Calculated properties

With rigid-ion Morse (force field), we obtain for BaSrTi2O6 (space group Fm-3m) a unit cell volume of 498.5 Å³ and a number of atoms in the cell of 40.

With PET-MAD-S 1.6+D3(BJ) (machine-learned potential), we obtain for 21R-SiC a unit cell volume (hexagonal axes) of 430.1 Å³ and a number of atoms in the cell of 42.

With DFT-r2SCAN, we obtain for Cs3TiF7 (space group P4/mbm) a unit cell volume of 446.4 Å³ and a number of formula units Z of 2.

Calculations on LuScN2 (space group Cmmm) with DFT-HSE06 yield a unit cell volume of 297.8 Å³, a number of atoms in the cell of 24 and a volume per atom of 12.41 Å³.

With DFT-r2SCAN, we obtain for YNiAl3 (space group Pnma) a unit cell volume of 347.0 Å³ and a number of atoms in the cell of 20.

With PET-MAD-S 1.6 (machine-learned potential), we obtain for In7N4P3 (space group R3m) a unit cell volume (hexagonal axes, Z = 3) of 818.5 Å³.

With r²SCAN+U, we obtain for Cs3Co2O5 (space group Pm) a unit cell volume of 432.0 Å³ and a number of atoms in the cell of 20.

With DFT-r2SCAN, we obtain for Ta3O4 (space group P-31m) a unit cell volume of 177.7 Å³ and a number of formula units Z of 2.

Calculations on HfTi8 (space group Amm2) with PET-MAD-S 1.6 (machine-learned potential) yield a unit cell volume of 318.4 Å³ and a number of formula units Z of 2.

With DFT-PBEsol, we obtain for Cu2CdZnO4 (space group P4/mmm) a unit cell volume of 83.55 Å³ and a number of atoms in the cell of 8.

Calculations on RuNi3Si8 (space group Cmmm) with DFT-PBEsol yield a unit cell volume (Z = 2) of 323.0 Å³.

Calculations on BaSr4O5 (space group I4/m) with DFT-r2SCAN yield a unit cell volume of 360.0 Å³, a number of formula units Z of 2 and a volume per atom of 18.00 Å³.

With DFT-PBEsol, we obtain for Ti2Pt2GeSi (space group R3m) a unit cell volume (hexagonal axes) of 304.8 Å³, a number of atoms in the cell of 18 and a volume per atom of 16.93 Å³.

Calculations on HfNCl (space group P3m1) with r²SCAN+rVV10 yield a unit cell volume (3 atoms) of 54.63 Å³.

With rev-vdW-DF2, we obtain for TiRhAg2 (space group I4/mmm) a unit cell volume (Z = 2) of 127.5 Å³.

With DFT-r2SCAN, we obtain for Ca2Ag5 (space group Ibam) a unit cell volume (Z = 4) of 607.9 Å³.